Simulation summary

Nb4AlSb2 [I4/mcm], 121Sb Mössbauer spectrum by DFT (r2SCAN) => isomer shift against InSb (Sb) 1.59 mm/s, quadrupole coupling (Sb) -3.02 mm/s, field gradient Vzz (Sb) 6.88 ×10²¹ V/m², field gradient's asymmetry (Sb) 0.46
Sn2Sb2Te5 [P-3m1], 121Sb Mössbauer spectrum by r2SCAN+rVV10 => isomer shift against InSb (Sb) -6.14 mm/s, quadrupole coupling (Sb) 0.49 mm/s, field gradient Vzz (Sb) -1.11 ×10²¹ V/m², field gradient's asymmetry (Sb) 0.00
YCo$_4$Sb$_2$ [P4$_2$/mnm], antimony-121 Mössbauer spectra by DFT (r2SCAN) => isomer shift against InSb (Sb) 2.51 mm/s, quadrupole coupling (Sb) -4.71 mm/s, field gradient Vzz (Sb) 10.8 ×10²¹ V/m², field gradient's asymmetry (Sb) 0.74
BiGeSbO$_6$ [P$\bar{3}$1c], antimony-121 Mössbauer spectra by DFT (r2SCAN) => isomer shift against InSb (Sb) 7.94 mm/s, quadrupole coupling (Sb) -2.16 mm/s, field gradient Vzz (Sb) 4.93 ×10²¹ V/m², field gradient's asymmetry (Sb) 0.00
Ti5GaSb3 [P63/mcm], 121Sb Mössbauer spectrum by DFT (r2SCAN) => isomer shift against InSb (Sb) 1.88 mm/s, quadrupole coupling (Sb) 3.50 mm/s, field gradient Vzz (Sb) -7.99 ×10²¹ V/m², field gradient's asymmetry (Sb) 0.62
Ti3SbN [C2/m], 121Sb Mössbauer spectrum by DFT (r2SCAN) => isomer shift against InSb (Sb) 1.02 mm/s, quadrupole coupling (Sb) -3.67 mm/s, field gradient Vzz (Sb) 8.36 ×10²¹ V/m², field gradient's asymmetry (Sb) 0.64
La$_4$SbTe$_2$S [P2/m], antimony-121 Mössbauer spectra by r2SCAN+rVV10 => isomer shift against InSb (Sb) 1.16 mm/s, quadrupole coupling (Sb) -0.39 mm/s, field gradient Vzz (Sb) 0.88 ×10²¹ V/m², field gradient's asymmetry (Sb) 0.66
Rb4BeSb2 [R-3m], 121Sb Mössbauer spectrum by r2SCAN+rVV10 => isomer shift against InSb (Sb) 1.09 mm/s, quadrupole coupling (Sb) 1.31 mm/s, field gradient Vzz (Sb) -2.98 ×10²¹ V/m², field gradient's asymmetry (Sb) 0.00